## C9H5ClN2O2 (P-1)
r²SCAN+rVV10 results
average Bader volume per C atom: 8.3 Å³
average Bader volume per H atom: 5.9 Å³
average Bader volume per O atom: 14.2 Å³
average Bader volume per N atom: 15.7 Å³
average Bader volume per Cl atom: 29.5 Å³